monoclinic MgBa2Si2O7
functional: DFT (r2SCAN)
volume: 15 Å³/atom

Sc2Y2GaAs5 (space group R-3m)
functional: PET-OMAD-S (machine-learned potential)
volume: 21 Å³/atom

P4N4Cl8 (space group P42/n, no. 86)
functional: r²SCAN+rVV10
mean electron effective mass: 1.60 m_e

HgNi2Ba2 (space group Cmmm, no. 65)
functional: DFT (r2SCAN)
shear modulus: 15 GPa
Young's modulus: 37 GPa

GaNi6Ta (space group P-6m2, no. 187)
functional: DFT (r2SCAN)
states at the Fermi level per eV per atom of its element (Ta 5d): 0.50
states at the Fermi level per eV per atom of its element (Ni 3d): 0.37
states at the Fermi level per eV per atom of its element (Ga 4s): 0.016
states at the Fermi level per eV per atom of its element (Ga 4p): 0.24

SnGa3Ir4Y2 (space group P-4m2, no. 115)
functional: DFT (r2SCAN)
elastic constant (C11): 194 GPa
elastic constant (C12): 113 GPa
elastic constant (C13): 132 GPa
elastic constant (C33): 202 GPa
elastic constant (C44): 19.8 GPa
elastic constant (C66): 50.2 GPa

PtSnSe4 (space group C2/m), electrons
functional: HSE06+SOC
Seebeck coefficient at 600 K (doping 1e+18 per cm³): -669 μV/K
Seebeck coefficient at 600 K (doping 1e+19 per cm³): -472 μV/K
Seebeck coefficient at 600 K (doping 1e+20 per cm³): -285 μV/K
Seebeck coefficient at 600 K (doping 1e+21 per cm³): -131 μV/K

Ni2ZrHf2Si3 (space group C2/m, no. 12), substitutional Pd on the Ni site (site 1 of 2), 1 in every 12 substituted
functional: HSE12s
density of states within about 0.4 eV of the Fermi level: 0.371 states/eV per atom

Cd2K3Cl2F5 (space group I4/mmm, no. 139)
functional: DFT (r2SCAN)
energy above hull: 8 meV/atom
cohesive energy: 3.48 eV/atom
density: 3.56 g/cm³

TaSe2 (space group P42/mnm, no. 136)
functional: DFT (r2SCAN)
density: 8.072 g/cm³
mean distance to the nearest neighbour: 2.538 Å
lattice constant a: 6.316 Å
lattice constant c: 3.495 Å
mean distance from the Se site to its 3 nearest neighbours: 2.567 Å
measured: TaSe2 (α): density = 8.6 g/cm³

CoFe2Si (space group P4mm, no. 99)
functional: DFT (r2SCAN)
remark: metallic, and in good metals electrons carry most of the heat
bulk over shear modulus: 1.87
longitudinal sound speed: 6.96 km/s
transverse sound speed: 3.89 km/s
mean sound speed: 4.33 km/s
Debye temperature: 581 K
minimum lattice thermal conductivity: 1.7 W/(m K)

AlCo7 (space group P-6m2, no. 187)
functional: DFT (r2SCAN)
density: 8.34 g/cm³
energy above competing phases: 99 meV/atom
cohesive energy: 4.62 eV/atom
states at Fermi level: 0.78 per eV per atom